Computed values

Crystal  Space group  System  Theory  Remark  Result
K2Zn2O3  P21/c  interstitial Ni  r2SCAN, against HSE06's band edges  -  donor ionization energy ΔED from the conduction band edge 0.76 eV; deepest defect level measured from the nearest band edge 1.13 eV
CsGdP4O12  P2_1/c  -  HSE06  -  calculated E_gap 7.57 eV
HfIr3(100) on top of In4Se3(100)  -  -  r2SCAN+rVV10  this method failed a lab check: work of separation  work of separation 2.75 J/m²
anti-Ruddlesden–Popper Ca4Bi2O  -  F dopant on an O site (F_O)  r2SCAN+rVV10 with HSE06 band edges  further charges may be stable  donor level (+/0) above Ev 1.42 eV; donor level (+/0) below Ec 0.01 eV
BaSr2O3  Immm  -  r2SCAN  -  energy above hull (E_hull) 25 meV per atom; atomization energy per atom 5.24 eV/atom; ρ 5.38 g cm⁻³
chalcostibite-type CuSbSe2  -  hole carriers  r2SCAN + spin-orbit coupling  The undoped crystal's own electrons and holes change the coefficient by 10 μV/K or more up to 10¹⁸ per cm³ at 600 K and up to 10²⁰ at 900 K, and the second set's often at heavier doping and lower temperature too. Those values, of which some even have their sign reversed, hang on the gap, and on giving electrons and holes the same relaxation time. r2SCAN usually makes a gap too narrow  thermopower at 300 K for a doping level of 1e+18 cm⁻³ 619 μV/K; thermopower at 300 K for a doping level of 1e+19 cm⁻³ 422 μV/K; thermopower at 300 K for a doping level of 1e+20 cm⁻³ 232 μV/K; thermopower at 300 K for a doping level of 1e+21 cm⁻³ 84 μV/K
kurgantaite (SrCaB5O9Cl·H2O)  -  -  r2SCAN  -  Fröhlich α (electrons) 3.81; Eb (electron polaron) 185 meV; polaronic electron mass 1.3 m0; valence-band Fröhlich constant 11.8; average longitudinal optical (LO) phonon energy 46 meV
CaMg2Ag2Sn2  R-3m  (10-11) surface, ending in half a plane of Sn over Mg  r2SCAN  -  WF 3.80 eV
ordered MgSe0.75S0.25  Pmn2_1  electron carriers  r2SCAN + spin-orbit coupling  -  thermopower at 600 K for a doping level of 1e+18 cm⁻³ -397 μV/K; thermopower at 600 K for a doping level of 1e+19 cm⁻³ -207 μV/K; thermopower at 600 K for a doping level of 1e+20 cm⁻³ -67 μV/K
Rb2Ag2GeS4  C2/c  -  r2SCAN+rVV10  -  calculated Eg^dir 2.45 eV
Mo2GaC(10-10) on top of Ca4P2O(001)  -  -  r2SCAN+rVV10  -  minimum interfacial distance 2.47 Å; interface dipole potential step ΔV 1.41 eV
Ca2MnPtO6  C2/m  -  r2SCAN+U  -  modulus of the Mn atomic spin moment with SO coupling 2.68 μ_B
LaZnAsO(10-14)  R-3m  outermost layer ZnO, subsurface LaAs  r2SCAN  -  mean tensile surface stress (τ11 + τ22)/2 0.4 N/m
K2CaP2O7  P2_1/c  -  r2SCAN  -  conduction-band density-of-states effective mass 0.54 m0; conduction band effective density of states Nc at 300 K 1e+19 cm^-3; E_CB2 − E_CB1 0.82 eV; hole eff. mass 4.5 m0; m*_DOS,h 4.4 m0; Nv at 300 K 2.3e+20 cm^-3
Y4Se3  Cmmm  -  r2SCAN  -  γ (most stable face and termination) 0.39 J/m²; Φ (lowest-energy face, lowest-energy termination) 2.99 eV
SrTi2O5  Cmcm  -  r2SCAN  -  phonon free energy Fph(50 K) 65 meV per atom; phonon free energy Fph(100 K) 64 meV per atom; phonon free energy Fph(200 K) 55 meV per atom; phonon free energy Fph(298 K) 38 meV per atom; phonon free energy Fph(600 K) -49 meV per atom; phonon free energy Fph(1000 K) -220 meV per atom
KNaOsCl6  P312  -  r2SCAN+rVV10  -  spin-orbit-corrected cohesive energy E_coh 3.36 eV/atom
C13H14ClN5  P-1  -  r2SCAN+rVV10  -  effective mass of holes at 4° to the b-axis 2.7 m0; mh* (16° from a*) 11 m0; hole effective mass at 10 degrees from the direction perpendicular to the ab plane 47 m0
Ag2SnTe2S  Cmc2_1  F dopant on a Te site (F_Te), at the defect's most favorable μ limit  r2SCAN+rVV10 with HSE06 band edges  -  formation energy ΔEf with the Fermi level at the center of the bandgap 1.10 eV
Cs2PaF7  C2/c  -  r2SCAN  -  electron effective mass along [001] 18 m0
Ge2P2S6  Pc  As dopant on a S site (As_S), 2a position (0.2, 0.07, 0.34), optimal growth conditions for forming this defect  r2SCAN+rVV10 with HSE06 band edges  -  ΔEf(q = +3) with the Fermi energy at the VBM 0.65 eV; ΔEf(q = +2) with the Fermi energy at the VBM 0.15 eV; ΔEf(q = +1) with the Fermi energy at the VBM 0.43 eV; ΔEf(q = 0) with the Fermi energy at the VBM 1.12 eV; ΔEf(q = -1) with the Fermi energy at the VBM 2.13 eV
CrF3  Pm-3m  -  r2SCAN+U  -  valence-band separation Ev1 − Ev2 within the VBM spin channel 0.00 eV
Rb2Cr2GeSe6  C2/m  -  r2SCAN+rVV10  -  electric field gradient Vzz at Rb -7.33 ×10²¹ V/m²; rubidium electric field gradient (EFG) asymmetry parameter 0.02; absolute value of the nuclear quadrupole coupling constant of rubidium 23.7 MHz; frequency of the uppermost Rb NQR line 11.8 MHz; electric field gradient Vzz at Cr 0.43 ×10²¹ V/m²; chromium electric field gradient (EFG) asymmetry parameter 0.86
Pt2Zn3Ge2  P6_3/mmc  -  r2SCAN  -  N(EF) with SOC 0.25 per eV per atom
BaBSe3  C2/m  -  r2SCAN+rVV10  -  real part ε1 of the complex permittivity for 633 nm light 1.9; absorptive part ε2 of the complex permittivity for 633 nm light 0.46
Al5As2PSe3  Pmm2  -  r2SCAN shifted to the HSE06 gap  -  n∞ 2.55; optical dielectric constant 6.51; n(589 nm) 2.71; long-wavelength Δn 0.023; birefringence at 589 nm 0.026; lowest photon energy with direct absorption coefficient α_dir ≥ 1 μm⁻¹ 3.41 eV
Hg4TeS3  Pmn21  -  r2SCAN+rVV10  -  5d-projected local density of states at the Fermi level per eV per mercury atom 0.001; 5s-projected local density of states at the Fermi level per eV per tellurium atom 0.00; 5p-projected local density of states at the Fermi level per eV per tellurium atom 0.009; 3p-projected local density of states at the Fermi level per eV per sulfur atom 0.006
Heusler TiCu2Al  -  -  vdW-DF2  -  density of electronic states g(E) within roughly 0.2 eV on either side of the Fermi level 0.485 states/eV per atom; ⟨vF⟩ 4.412 10⁵ m/s
a-Mo52W33B15  -  -  r2SCAN  a learned potential made the glass; this method failed its lab check  total thermal conductivity (T = 600 K) 11.9 W m⁻¹ K⁻¹
Hf5N2(100)  C2/c  outermost layer Hf, subsurface N  r2SCAN  -  mean tensile surface stress (τ11 + τ22)/2 1.8 N/m
AuO  C2/c  electron carriers  r2SCAN + spin-orbit coupling  The undoped crystal's own electrons and holes change the coefficient by 10 μV/K or more up to 10²¹ per cm³ at 300 K, up to 10²¹ at 600 K and up to 10²¹ at 900 K, and the second set's often at heavier doping and lower temperature too. Those values hang on the overlap, and on giving electrons and holes the same relaxation time. r2SCAN can close a real gap. HSE06 gives these bands a gap of 0.08 eV  peak thermoelectric power factor per relaxation time at 300 K 5.0 ×10¹⁰ W/(m K² s); peak thermoelectric power factor per relaxation time at 600 K 13 ×10¹⁰ W/(m K² s); peak thermoelectric power factor per relaxation time at 900 K 14 ×10¹⁰ W/(m K² s)
K2Ca2(SO4)3  P2_13  -  r2SCAN shifted to the HSE06 gap  -  lowest photon energy with direct absorption coefficient α_dir ≥ 10 μm⁻¹ 8.83 eV; linear absorption coefficient (direct transitions, 589 nm) 0.00 per μm; ideal PCE at 0.5 μm absorber thickness (direct transitions only) 0.0 %